DFT results

1. KMn2O(BO3) (C2): r2SCAN+U computed minimum direct band gap 2.59 eV
2. B14Se2S3 (Cm): DFT-HSE06 computed minimum direct band gap 3.50 eV
3. Mo4LuNa5O16 (I41/a): DFT-HSE06 computed minimum direct band gap 5.29 eV
4. LaYO2Te (P4/nmm): DFT-HSE06 computed minimum direct band gap 2.88 eV
5. VFe3O6 (Pna21): r2SCAN+U+rVV10 computed minimum direct band gap 0.92 eV
6. KNaBeH4 (P63): DFT-HSE06 computed minimum direct band gap 5.85 eV
7. silicon(II) fluoride (C2/m): r2SCAN+rVV10 computed minimum direct band gap 2.16 eV
8. double perovskite TaTbBa2O6 (I4/m): DFT-r2SCAN (remark: 4f levels left out) computed minimum direct band gap 4.12 eV